Computed values

Ca2Rh2Al in Immm, orthorhombic was studied in r2SCAN meta-GGA, where its small-sphere absorption in water over the 400–700 nm range equals 19 μm²/μm³ and its small-sphere absorption in water over the 700–1350 nm range equals 7.6 μm²/μm³.
MoCuAl2 in Cmmm, orthorhombic was studied in r2SCAN meta-GGA, where its small-sphere absorption in water over the 400–700 nm range equals 14 μm²/μm³ and its small-sphere absorption in water over the 700–1350 nm range equals 6.3 μm²/μm³.
Pd3BiP in Pnma, orthorhombic was studied in r2SCAN meta-GGA, where its small-sphere absorption in water over the 400–700 nm range equals 16 μm²/μm³ and its small-sphere absorption in water over the 700–1350 nm range equals 4.1 μm²/μm³.
Within r2SCAN meta-GGA, Y2Mo2Ge2C in C2/m, monoclinic is found to have a small-sphere absorption in water over the 400–700 nm range of 13 μm²/μm³ and a small-sphere absorption in water over the 700–1350 nm range of 5.1 μm²/μm³.
ZrNi2ZnAl4 in I4/mmm, tetragonal was studied in r2SCAN meta-GGA, where its small-sphere absorption in water over the 400–700 nm range equals 12 μm²/μm³ and its small-sphere absorption in water over the 700–1350 nm range equals 7.2 μm²/μm³.
Within r2SCAN meta-GGA, La5NiZn2 in Pbam, orthorhombic is found to have a small-sphere absorption in water over the 400–700 nm range of 19 μm²/μm³ and a small-sphere absorption in water over the 700–1350 nm range of 4.4 μm²/μm³.
Th2MgRuTl in P2_1/m, monoclinic was studied in r2SCAN meta-GGA, where its small-sphere absorption in water over the 400–700 nm range equals 14 μm²/μm³ and its small-sphere absorption in water over the 700–1350 nm range equals 4.1 μm²/μm³.
Within r2SCAN meta-GGA, ScMnSi in P4/nmm, tetragonal is found to have a small-sphere absorption in water over the 400–700 nm range of 16 μm²/μm³ and a small-sphere absorption in water over the 700–1350 nm range of 4.9 μm²/μm³.